crystal & symmetry & case & method & remark & γ$_{surf}$ [J/m2] \\
\hline
(111)-oriented B2 OsAl surface & - & top layer a half layer of Os, then Al & DFT (r2SCAN) & - & 2.7 \\
(110)-oriented A15 Cr$_{3}$Ge surface & - & top layer a half layer of Ge, then Cr & DFT (r2SCAN) & - & 1.7 \\
Cs2NaSbCl6 double perovskite & - & (110) slab & r2SCAN+rVV10 & - & 0.3 \\
(0001)-oriented MoZn$_{3}$ surface & P6$_{3}$/mmc & film thickness 6.6 Å & DFT (PBEsol) & - & 1.9 \\
Na5InSe4 & Pbca & (110) surface & r2SCAN+rVV10 & - & 0.4 \\
BaFe$_{2}$IrO$_{6}$(O$_{2}$) & P$\bar{1}$ & (001) surface plane, top layer a half layer of Ba, then O & DFT (r2SCAN) & - & 0.4 \\
(103)-oriented CaMnFeGe$_{2}$ surface & P4/nmm & - & DFT (r2SCAN) & - & 1.0 \\
(20$\bar{2}$1)-oriented Y$_{3}$CuSiSe$_{7}$ surface & P6$_{3}$ & - & DFT (r2SCAN) & - & 0.6 \\
(311)-oriented Aurivillius-phase strontium bismuth niobate surface & Cmc2$_{1}$ & - & DFT (r2SCAN) & - & 0.9 \\
ThAsS & P4/nmm & (101) surface, 3.6 Å film & DFT (PBEsol) & - & 1.0 \\
(010)-oriented BeZn$_{2}$S$_{3}$ surface & Imm2 & film thickness 16.5 Å & DFT (r2SCAN) & - & 0.6 \\
(010)-oriented alpha-ruthenium tetraphosphide surface & P2$_{1}$/c & film thickness 4.7 Å & r2SCAN+rVV10 & doubtful: it includes the strain energy of another functional's geometry & 1.7 \\